DFT results

compound	symmetry	method	result
Ca<sub>2</sub>MgN<sub>2</sub>	No. 12	r2SCAN	unit-cell volume (Z = 4) 347.2 Å³
SnSb2O6	R3	MACE-MPA-0+D3(BJ) (machine-learned potential)	unit-cell volume (hexagonal axes) 405.5 Å³; number of atoms in the cell 27
Y6O8(O2)	C2/m	r2SCAN	unit-cell volume 424.0 Å³; number of atoms in the cell 32; volume per atom 13.25 Å³
Y<sub>2</sub>PtO<sub>2</sub>	No. 139	r2SCAN	unit-cell volume 172.1 Å³; number of formula units Z 2
CsAlGeTe<sub>3</sub>	No. 63	r2SCAN+rVV10	unit-cell volume 830.6 Å³; number of formula units Z 4; volume per atom 34.61 Å³
SrBi<sub>2</sub>O<sub>4</sub>	No. 166	r2SCAN+D3(BJ)	unit-cell volume (hexagonal axes) 403.1 Å³; number of formula units Z 3; volume per atom 19.20 Å³
Ga<sub>2</sub>Al<sub>2</sub>P<sub>3</sub>Sb	No. 8	r2SCAN	unit-cell volume 357.6 Å³; number of formula units Z 2
AgInSn<sub>2</sub>Se<sub>2</sub>S<sub>4</sub>	No. 141	r2SCAN	unit-cell volume 1906 Å³; number of atoms in the cell 80; volume per atom 23.82 Å³
RbZn<sub>4</sub>P<sub>2</sub>As	No. 123	PBEsol	unit-cell volume (Z = 1) 165.5 Å³
Ti<sub>5</sub>MoC<sub>6</sub>	No. 12	GFN1-xTB (tight binding)	unit-cell volume 236.1 Å³; number of atoms in the cell 24; volume per atom 9.837 Å³
TiW<sub>4</sub>	No. 12	EAM (force field)	unit-cell volume (Z = 2) 162.5 Å³
B2 cobalt monosilicide	-	LDA	unit-cell volume (Z = 1) 20.27 Å³
AuCuAl<sub>2</sub>	No. 10	PBE	unit-cell volume (4 atoms) 62.07 Å³; volume per atom 15.52 Å³
Hg<sub>2</sub>Mg<sub>2</sub>S<sub>3</sub>Te	No. 99	PET-OMat-S (machine-learned potential)	unit-cell volume 187.8 Å³; number of atoms in the cell 8
NaHoGe<sub>2</sub>Te<sub>4</sub>	No. 55	r2SCAN+rVV10	unit-cell volume 476.3 Å³; number of atoms in the cell 16
alpha-copper indium diselenide	-	WC	unit-cell volume (16 atoms) 398.4 Å³
YMo4N5	Pm	r2SCAN	unit-cell volume (80 atoms) 970.4 Å³
rutile-type zirconia	No. 136	PBE	unit-cell volume (Z = 2) 78.51 Å³; volume per atom 13.09 Å³
ZnNiP<sub>2</sub>O<sub>7</sub>	No. 2	r2SCAN+U	unit-cell volume (Z = 2) 238.9 Å³
Ti<sub>2</sub>VAl<sub>2</sub>	No. 38	r2SCAN+rVV10	unit-cell volume (10 atoms) 152.9 Å³
Ba<sub>3</sub>GeO	No. 221	MACE-MPA-0 (machine-learned potential)	unit-cell volume 157.2 Å³; number of formula units Z 1
manganese(III) fluoride	No. 12	r2SCAN+U	unit-cell volume (Z = 4) 226.7 Å³; volume per atom 14.17 Å³
Sr2Ca2In2N	I41/amd	PBEsol	unit-cell volume (28 atoms) 747.3 Å³; volume per atom 26.69 Å³
Sr<sub>3</sub>CaTiO<sub>6</sub>	No. 107	r2SCAN	unit-cell volume (22 atoms) 323.0 Å³
MoB	I41/amd	r2SCAN	unit-cell volume 164.8 Å³; number of formula units Z 8; volume per atom 10.30 Å³
FrBr<sub>2</sub>	No. 12	HSE06	unit-cell volume 606.1 Å³; number of atoms in the cell 12; volume per atom 50.50 Å³
Rb3NdAc2Te6	C2/m	r2SCAN+rVV10	unit-cell volume 998.2 Å³; number of formula units Z 2
TaNb<sub>5</sub>N<sub>6</sub>	No. 8	LDA	unit-cell volume (Z = 2) 252.1 Å³
La<sub>2</sub>Pd<sub>2</sub>Cd	No. 127	r2SCAN	unit-cell volume (Z = 2) 246.9 Å³; volume per atom 24.69 Å³
FeCo<sub>3</sub>Ni<sub>8</sub>O<sub>16</sub>	No. 160	PBE+U	unit-cell volume (hexagonal axes, 84 atoms) 854.3 Å³; volume per atom 10.17 Å³
Ta<sub>4</sub>W<sub>4</sub>TiRu	No. 2	HSE06	unit-cell volume 163.7 Å³; number of atoms in the cell 10
Li<sub>3</sub>Sc<sub>3</sub>Ag<sub>3</sub>Al<sub>2</sub>Ga	No. 44	r2SCAN-L	unit-cell volume 401.8 Å³; number of formula units Z 2; volume per atom 16.74 Å³